First-principles data

| Compound | Symmetry | Functional | Spectral width of the indefinite-permittivity range [eV] | Average interband contribution to Im(ε) in the 800–2500 nm range |
|---|---|---|---|---|
| SrLaAg4 | Immm, orthorhombic | DFT-r2SCAN | 0.00 | 31 |
| Hf | P63/mmc, hexagonal | DFT-r2SCAN | 0.00 | 40 |
| NbV2Ir | P42/mmc, tetragonal | DFT-r2SCAN | 0.00 | 65 |
| Ag2ZnGa | Imm2, orthorhombic | DFT-r2SCAN | 0.00 | 32 |
| La2AgAu | Pmc21 | DFT-r2SCAN | 0.00 | 44 |
| LaIr4Zn | P-6m2, hexagonal | DFT-r2SCAN | 0.00 | 57 |
| Y3Cu2Zn | P-3m1, trigonal | DFT-r2SCAN | 0.00 | 30 |
| Mg5PtAu2 | Pbam, orthorhombic | DFT-r2SCAN | 0.00 | 53 |
| Mg3Al | P63/mmc | DFT-r2SCAN | 0.00 | 69 |
| YCu2F8 | I422, tetragonal | DFT-r2SCAN | 0.34 | 0.14 |
| CaLaPd8B2 | P6/mmm, hexagonal | DFT-r2SCAN | 0.00 | 34 |
| Mg5Zn2In4 | Pbam | DFT-r2SCAN | 0.00 | 74 |
| ScCoCuSi2 | I-4m2, tetragonal | DFT-r2SCAN | 0.00 | 29 |
| SrAu3Al2 | Cmcm, orthorhombic | DFT-r2SCAN | 0.00 | 35 |
| LaPtZn2Ga | Imm2, orthorhombic | DFT-r2SCAN | 0.00 | 45 |
| PtAgIn4 | P4/mmm, tetragonal | DFT-r2SCAN | 0.00 | 26 |